Calculations on La2Rh2Ir5 (R-3m) with r²SCAN yield a CIELAB lightness of 85, a colour parameter a* of -1, a CIELAB b* of 4 and a chroma in the CIE L*a*b* colour space of 5. With r2SCAN+rVV10, we obtain for a TiN(100)/PbZrO3(001) stack a shortest film–substrate distance of 2.07 Å and an interface dipole Δ of 0.36 eV. Calculations on interstitial H in Sr2GaAlSe5 (Cmc21) (in the growth that favours it most) with r2SCAN+rVV10 with HSE06 band edges (remark: further charges may be stable) yield a ΔH_f (E_F = E_VBM + E_g/2) of 1.59 eV. Calculations on AuSrO2 (No. 12) with r2SCAN shifted to the HSE06 gap yield a refractive index (589 nm, 19° from c) of 2.18, a n(589 nm) at 19° from the a axis of 2.65 and a real part of the refractive index for E ∥ b at 589 nm of 2.76.